First-principles data

PbZn₃S₂Se₂ (No. 25)
functional: DFT (LDA)
volume of the unit cell: 186.0 Å³
number of formula units Z: 1

Zn₄S₃O (No. 215)
functional: DFT-PBEsol
volume of the unit cell: 137.0 Å³
number of atoms in the cell: 8
volume per atom: 17.13 Å³